Computed values

GdNiGe2 in Cmcm
functional: DFT-PBEsol
current-weighted average electron MFP ⟨ℓ⟩ at 300 K: 6.0 nm
abs((j_↑ − j_↓)/(j_↑ + j_↓)): 0.0 %

Fe3Pt4Ag intermetallic in P4/mmm
functional: DFT-PBEsol
current-weighted average electron MFP ⟨ℓ⟩ at 300 K: 29 nm
current spin polarization (majority spin positive): 76 %